DFT results

formula	symmetry	case	method	remark	result
BaAg2GeSe2S2	C2	-	r2SCAN and r2SCAN+rVV10	-	refractive indices for light polarised (at θ = 50° from z and φ = 0° from x) 2.434; refractive indices for light polarised (along b) 2.583; refractive indices for light polarised (along c) 2.658
orthorhombic C3H10N2O2	Pna2_1	-	r2SCAN+rVV10 shifted to the HSE06 gap	-	refractive index at long wavelengths 1.52; electronic permittivity 2.30; refractive index at 589 nm 1.53; birefringence at long wavelengths 0.091; birefringence at 589 nm 0.096; Abbe number 62
monoclinic Ag3P11	Cm	-	r2SCAN shifted to the HSE06 gap	-	calculated onset above band gap 0.56 eV; onset of direct absorption at 10 per μm 2.36 eV; direct absorption at 589 nm 4.0 per μm; efficiency of an ideal solar cell 0.5 μm thick by direct absorption 15.6 %
glassy Hf0.71Ta0.29O2.15	-	-	r2SCAN+rVV10	a learned potential made the glass; this method failed its lab check; its conductivities tend to be low	Allen-Feldman thermal conductivity (100 K) 0.408 W/(m K); Allen-Feldman thermal conductivity (150 K) 0.562 W/(m K); Allen-Feldman thermal conductivity (200 K) 0.679 W/(m K); Allen-Feldman thermal conductivity (250 K) 0.766 W/(m K); Allen-Feldman thermal conductivity (400 K) 0.910 W/(m K); Allen-Feldman thermal conductivity (500 K) 0.956 W/(m K)
tetragonal PbRb	I4_1/acd	-	r2SCAN + spin-orbit coupling	-	valence spin splitting 0.00 meV; valence spin splitting coefficient α 0.00 eV Å; conduction spin splitting 0.00 meV; conduction spin splitting coefficient α 0.00 eV Å
orthorhombic Ba3Ga2Si2	Immm	-	r²SCAN	-	resistivity times mean free path along worst axis 324 ×10⁻¹⁶ Ω m²
orthorhombic Au2O3 (010) on cubic GaP (110)	-	-	r2SCAN+rVV10 with HSE06 band edges	-	valence offset (film less substrate) -1.26 eV; conduction offset (film less substrate) -0.97 eV
triclinic Br6GaK	P1	-	r2SCAN+rVV10 shifted to the HSE06 gap	-	refractive index at long wavelengths 1.91; electronic permittivity 3.65; refractive index at 589 nm 2.01; birefringence at long wavelengths 0.504; birefringence at 589 nm 0.660; onset of direct absorption at 1 per μm 3.39 eV
orthorhombic CsNbO6W	Imma	-	r2SCAN shifted to the HSE06 gap	-	refractive index at 589 nm (along a) 2.26; refractive index at 589 nm (along b) 2.31; refractive index at 589 nm (along c) 2.29
YNi2Ge2	I4/mmm	-	r²SCAN	-	mean Bader basin volume (Y) 15.2 Å³; mean Bader basin volume (Ni) 14.0 Å³; mean Bader basin volume (Ge) 18.2 Å³
tetragonal As4BeSi2Zn	I-4	-	PBEsol, with the gap widened to HSE06's	-	electronic permittivity with the gap widened to HSE06's 10.3; static permittivity with the gap widened to HSE06's 11.6
orthorhombic Pd2Si3TiZr2	Cmc2_1	-	AM05	-	density of states within about 0.4 eV of the Fermi level 0.513 states/eV per atom
cubic Ba4Pt3	I-43d	-	r²SCAN	-	reflectance (450 nm) 31 %; reflectance (550 nm) 34 %; reflectance (633 nm) 26 %; reflectance (650 nm) 34 %
benzene I (C6H6)	-	-	rVV10	-	hole mass (harmonic mean over directions) 2.381 m_e
monoclinic KNbO8P2	P2_1/c	-	r²SCAN	-	electron mass (along a) 1.1 m_e
tetragonal P5Pd12	I4/m	-	r²SCAN	-	unscreened plasma energy of free electrons 3.29 eV; least unscreened plasma energy over polarisations 3.15 eV; lowest plasmon 16.74 eV; plasmonic quality −ε1/ε2 at 633 nm 0.02; sunlight absorbed by an opaque piece 44 %; daylight through a 10 nm film 26 %
monoclinic Ca2GaO6V	P2_1/c	-	r²SCAN	-	elastic constant (C44) 125 GPa; elastic constant (C55) 113 GPa; elastic constant (C66) 88.9 GPa; elastic constant (C15) -1.4 GPa; elastic constant (C25) 1.6 GPa; elastic constant (C35) -3.1 GPa
monoclinic PtS4Sn	P2/m	(001) facet, S-terminated, with S and PtSn beneath	r2SCAN+rVV10	-	outer atoms move out from slab middle (S) 0.00 Å
triclinic CaCo3O12V4	P1	-	r2SCAN+U	-	elastic constant (C45) -11.9 GPa; elastic constant (C46) -10.1 GPa; elastic constant (C56) 9.4 GPa
Sr2P6O17	P21	Sr vacancy, site 2a at 0.19 0 0.38	r2SCAN with HSE06 band edges	-	transition level above valence band (-1/-2) 2.91 eV; transition level below conduction band (-1/-2) 4.57 eV
monoclinic Li3Np2PaTe6	C2/m	-	r2SCAN+rVV10	-	states at the Fermi level 0.46 per eV per atom
orthorhombic Cd2MgSSe2	Cmc2_1	Cr_Mg defect	r2SCAN+rVV10 with HSE06 band edges	-	unpaired electrons (charge +2) 2; unpaired electrons (charge +1) 3; unpaired electrons (charge 0) 4; unpaired electrons (charge -1) 5
orthorhombic Ca3Cu2O5	Immm	under biaxial strain of +1% in the (010) plane	PBEsol+DMFT	-	largest lasting moment of a d shell in the paramagnet 0.721 μB; largest instantaneous moment of a d shell 0.898 μB
cubic NbPo4Rb3	I-43m	-	r2SCAN+rVV10	-	volume 44 Å³ per atom
NiIr3	R-3m	-	r²SCAN	-	Curie Weiss temperature 225 K
MgSeF6	P21/c	-	r²SCAN	without LO-TO splitting	highest zone-center phonon 595 cm⁻¹
orthorhombic B4NbSc	Immm	isolated Hf impurity	r²SCAN	it replaces Nb; with a chemical potential of -2.84 eV for the replaced atom	heat of solution from its element -3.41 eV
hexagonal Al3Bi2C5InZr4	P-6m2	-	r²SCAN	-	volume 16 Å³ per atom
GeRuSe	Pmn21	-	r2SCAN + spin-orbit coupling	The undoped crystal's own electrons and holes change the coefficient by 10 μV/K or more up to 10¹⁸ per cm³ at 600 K and up to 10²⁰ at 900 K, and the second set's often at heavier doping and lower temperature too. Those values, of which some even have their sign reversed, hang on the gap, and on giving electrons and holes the same relaxation time. r2SCAN usually makes a gap too narrow. HSE06 gives these bands a gap of 1.10 eV	undoped Seebeck coefficient (600 K) -124 μV/K; undoped Seebeck coefficient (900 K) -102 μV/K
monoclinic Hf2Ir6Pt3Zr	C2/m	under biaxial strain of -0.75% in the (001) plane	GGA-PBEsol	-	density of states within about 0.4 eV of the Fermi level 0.500 states/eV per atom; energy relative to the unstrained cell 3.541 meV/atom; mean in-plane stress, positive in tension -5.041 GPa
Ba2NiGe	R3m	-	HSE	-	calculated band gap 0.0 eV
glassy Hf0.65Nb0.35O2.17	-	-	r2SCAN+rVV10	a learned potential made the glass; this method failed its lab check; its conductivities tend to be low	Allen-Feldman thermal conductivity at 300 K 0.839 W/(m K); thermal diffusivity at 300 K 0.338 mm²/s